Computed values

Calculations on a self-trapped hole (STH) in LiNbO3-type zinc metastannate with r²SCAN yield a stabilisation energy of the self-trapped state of 0.37 eV, a height of the level above the top of the valence band of 1.02 eV and a structural distortion energy ΔE_dist of 0.65 eV. Calculations on Mo8 Nb1 W2 [C2/m, No. 12] with r²SCAN yield an imaginary dielectric function ε_2 (interband only) at 0.5 eV of 38, an imaginary dielectric function ε_2 (interband only) at 0.75 eV of 22, an imaginary dielectric function ε_2 (interband only) at 1 eV of 24, an imaginary dielectric function ε_2 (interband only) at 1.25 eV of 25, an imaginary dielectric function ε_2 (interband only) at 1.5 eV of 29 and an imaginary dielectric function ε_2 (interband only) at 2 eV of 29.